Calculated properties

[PBE+D3(BJ)] MoWS3Se in P3m1: volume of the unit cell = 107.5 Å³, number of formula units Z = 1